First-principles data

We ran r²SCAN+rVV10 on Li2AgAlB4 in R-3m and found that its theoretical density is 3.82 g/cm^3, its energy relative to competing phases is 61 meV per atom, its crystal binding energy relative to isolated atoms is 4.59 eV atom⁻¹ and its N(E_F) is 0.17 per eV per atom.
We ran r2SCAN on Sm6Mo5Te28 in Cm and found that its average volume per atom is 30.4 A^3/atom.
When Zr3B4C in R-3m, rhombohedral is calculated with a learned potential, quasi-harmonic to first order, on a structure that the potential relaxed and DFT didn't, the orientationally averaged coefficient of linear thermal expansion α at 300 K from a machine-learned interatomic potential is 5.0 ppm/°C, the average coefficient of linear thermal expansion between 300 and 1000 K from a machine-learned interatomic potential is 6.5 ppm/°C, the Grüneisen parameter γ at 300 K (MLIP) is 1.41, the constant-volume temperature derivative of pressure at 300 K from a machine-learned force field is 3.60 MPa/K, the MLIP-predicted coefficient of thermal expansion α_a at 300 K is 4.6 ppm/°C and the b-axis CTE at 300 K (ML potential) is 4.6 ppm/°C.
We ran PBEsol on aluminum antimonide and found that its ΔE relative to P1 is -196.5 meV per atom.